First-principles data

r²SCAN run on Ca2Ag3In2 [C2/m] finished: shear modulus = 13.5 GPa, Young's modulus = 37.2 GPa, Poisson's ratio σ = 0.38, ρ_calc = 6.24 g/cc, hydrostatic bulk modulus = 50.4 GPa, universal anisotropy index (5G_V/GR + KV/KR − 6) = 6.7
r²SCAN run on Y6CS5 [No. 12] finished: heat of formation = -2.06 eV per atom
r²SCAN run on Y4RuAl [No. 15] finished: Al NQCC (absolute value) = 6.85 MHz, highest ν_NQR(Al) = 1.96 MHz
r2SCAN+rVV10 run on Ba3IrZn [No. 11] finished: absorptive part of the interband relative permittivity at 3 eV = 9.0, absorptive part of the interband relative permittivity at 5 eV = 3.1
r²SCAN run on La3Au2N [Cmcm] finished: Fermi-level density of states = 0.59 per eV per atom
HSE06 run on RbScSe4 [No. 125] finished: calculated Eg^dir = 1.60 eV, calculated band gap with SOC = 0.91 eV
MACE-MPA-0 (machine-learned potential) run on HfTi3P2 [No. 107] finished: modulus of rigidity (Hill average) = 83.50 GPa, E_Hill = 211.0 GPa, elastic tensor component C11 = 206.9 GPa, elastic tensor component C12 = 116.6 GPa, elastic tensor component C13 = 100.5 GPa, elastic tensor component C33 = 302.0 GPa
r²SCAN run on La2Ni4AgP3 [No. 115], neutral Ni self-interstitial (Ni_{i}), simulation box of 30 atoms finished: maximum displacement of a host atom from its unrelaxed position = 1.135 Å